Calculated properties

DFT (r2SCAN) gives Rb2NaInO3 (space group Cmme, #67) a magnitude of C_Q(In) of 214 MHz and a highest zero-field quadrupole resonance frequency of the In nuclei of 35.1 MHz.

DFT (r2SCAN) gives NbNiZn2 (space group P4/mmm) a magnitude of C_Q(Ni) of 3.03 MHz, a highest zero-field quadrupole resonance frequency of the Ni nuclei of 1.51 MHz, an electric field gradient V_zz at Zn of -2.01 ×10²¹ V/m², a Zn quadrupolar asymmetry parameter η_Q of 0.00, a magnitude of C_Q(Zn) of 5.94 MHz and a highest zero-field quadrupole resonance frequency of the Zn nuclei of 1.78 MHz.

DFT (r2SCAN) gives Ru4InSn6 (space group I-42m) a magnitude of C_Q(In) of 216 MHz and a highest zero-field quadrupole resonance frequency of the In nuclei of 36.0 MHz.

r²SCAN+U gives PrCu3Ru4O12 (space group Im-3) a magnitude of C_Q(Ru) of 44.8 MHz, a highest zero-field quadrupole resonance frequency of the Ru nuclei of 12.0 MHz, an electric field gradient V_zz at O of -7.67 ×10²¹ V/m², an O quadrupolar asymmetry parameter η_Q of 0.50, a magnitude of C_Q(O) of 4.75 MHz and a highest zero-field quadrupole resonance frequency of the O nuclei of 1.36 MHz.

DFT (r2SCAN) predicts that ScPd6Ge (space group Amm2, #38) has a magnitude of C_Q(Ge) of 19.2 MHz and a highest zero-field quadrupole resonance frequency of the Ge nuclei of 3.11 MHz.

DFT (r2SCAN) gives Pt8Ge2B (space group C2/m) a magnitude of C_Q(B) of 1.10 MHz and a highest zero-field quadrupole resonance frequency of the B nuclei of 0.608 MHz.

r²SCAN+rVV10 gives Cs4CuAuP2 (space group C2/m) a magnitude of C_Q(Cu) of 55.1 MHz, a highest zero-field quadrupole resonance frequency of the Cu nuclei of 27.6 MHz, an electric field gradient V_zz at P of 3.33 ×10²¹ V/m² and a P quadrupolar asymmetry parameter η_Q of 0.18.

DFT (r2SCAN) predicts that Pd4ZnAl (space group Pnma, #62) has a magnitude of C_Q(Al) of 4.48 MHz and a highest zero-field quadrupole resonance frequency of the Al nuclei of 1.28 MHz.